First-principles data

compound & symmetry & functional & result \\
\hline
tetragonal Bi1 La1 O1 Pt1 & P4/nmm & r2SCAN meta-GGA & cell volume 170.1 Å³; number of formula units Z 2; volume per atom 21.27 Å³ \\
trigonal Ni3 Sb3 Sc2 Zn1 & P3m1 & r2SCAN+rVV10 & cell volume (Z = 1) 162.6 Å³; volume per atom 18.07 Å³ \\
monoclinic K1 Na1 O1 & C2/m & r2SCAN meta-GGA & cell volume (Z = 12) 634.7 Å³; volume per atom 17.63 Å³ \\
tetragonal Cs1 Ga2 Na1 Te4 & I422 & HSEsol & cell volume (16 atoms) 521.0 Å³; volume per atom 32.56 Å³ \\
rhombohedral Cs2 O8 Pb1 S2 & R-3m & DFT-LDA & unit cell volume (hexagonal axes, Z = 3) 611.2 Å³; volume per atom 15.67 Å³ \\
Mg2ZnN2 & I4/mmm & DFT (PBEsol) & cell volume V 118.5 Å³; number of atoms in the cell 10 \\
orthorhombic Hf1 Ru2 Te6 & Pnnm & r2SCAN+rVV10 & cell volume (18 atoms) 450.7 Å³; volume per atom 25.04 Å³ \\
hexagonal Cs1 Gd1 Te2 & P63/mmc & r2SCAN+rVV10 & conventional cell volume 315.5 Å³; number of atoms in the cell 8; volume per atom 39.44 Å³ \\
tetragonal Hf1 S1 Se1 Si2 Zr1 & P4mm & DFT (PBEsol) & volume of the conventional unit cell 103.0 Å³; number of formula units Z 1 \\
cubic La1 Pd6 Sn1 & Fm-3m & r2SCAN meta-GGA & volume of the unit cell 549.1 Å³; number of formula units Z 4; volume per atom 17.16 Å³ \\
orthorhombic Mn2 Ni5 & Immm & MACE-MPA-0 (machine-learned potential) & cell volume 161.2 Å³; number of atoms in the cell 14; volume per atom 11.52 Å³ \\
tetragonal As2 Zn3 & P42/nmc & r2SCAN meta-GGA & volume of the conventional unit cell 811.7 Å³; number of formula units Z 8 \\
Ba3ZnSb2O9 & P63/mmc & r2SCAN meta-GGA & cell volume 432.6 Å³; number of formula units Z 2; volume per atom 14.42 Å³ \\
monoclinic Li2 Na2 O4 Ti1 & C2/m & MACE-MPA-0 (machine-learned potential) & unit cell volume 206.4 Å³; number of atoms in the cell 18 \\
triclinic Ge1 S7 Ta1 W1 & P1 & r2SCAN+rVV10 & unit-cell volume 1707 Å³; number of atoms in the cell 80 \\
FeCo2 & P-3m1 & DFT (PBEsol) & unit-cell volume 31.92 Å³; number of atoms in the cell 3; volume per atom 10.64 Å³ \\
stibiotantalite (TaSbO4) & - & r2SCAN+rVV10 & unit-cell volume (24 atoms) 319.2 Å³ \\
La3IrSe2 & Fddd & r2SCAN+rVV10 & unit-cell volume 2702 Å³; number of atoms in the cell 96 \\
monoclinic Ge1 Pd2 Si1 & P21 & PET-OMat-S (machine-learned potential) & cell volume 124.0 Å³; number of formula units Z 2 \\
trigonal Ca2 O7 Sb2 & P3121 & r2SCAN meta-GGA & volume of the unit cell (66 atoms) 836.2 Å³; volume per atom 12.67 Å³ \\
hexagonal Ca1 H4 Pb1 & P-6m2 & PET-OMat-S (machine-learned potential) & unit-cell volume 72.54 Å³; number of atoms in the cell 6; volume per atom 12.09 Å³ \\
cubic Br2 Ca1 & Fm-3m & DFT (PBEsol) & cell volume V 349.9 Å³; number of atoms in the cell 12; volume per atom 29.16 Å³ \\
K2PtCl6-type K2TiCl6 & - & r2SCAN meta-GGA & unit cell volume 947.2 Å³; number of formula units Z 4; volume per atom 26.31 Å³ \\
cubic Au3 B1 La1 & Pm-3m & HSE06 hybrid DFT & unit-cell volume (5 atoms) 95.44 Å³ \\
rhombohedral Cl1 H1 N2 Sr4 & R-3m & DFT (PBEsol) & unit-cell volume (hexagonal axes) 500.4 Å³; number of atoms in the cell 24 \\
orthorhombic Al1 Ga1 La2 & Amm2 & DFT (PBEsol) & conventional cell volume (8 atoms) 217.7 Å³ \\
monoclinic I1 Sb1 Te1 & C2/m & optB88-vdW & conventional cell volume 436.9 Å³; number of formula units Z 4; volume per atom 36.41 Å³ \\
CsMoTcO7 & Pmn21 & r2SCAN+U+rVV10 & unit cell volume 312.2 Å³; number of atoms in the cell 20; volume per atom 15.61 Å³ \\
trigonal Mg1 O6 Ti1 W1 & P-31c & r2SCAN meta-GGA & volume of the unit cell (18 atoms) 197.6 Å³; volume per atom 10.98 Å³ \\
orthorhombic Hf3 Si8 Ta1 & C222 & DFT (PBE) & unit cell volume (24 atoms) 378.0 Å³ \\
trigonal Mg2 S1 Te1 & P3m1 & PET-OMAD-S (machine-learned potential) & unit-cell volume 110.0 Å³; number of formula units Z 1 \\
monoclinic O3 P4 S3 & C2 & PBE+D3 & cell volume (Z = 2) 386.7 Å³ \\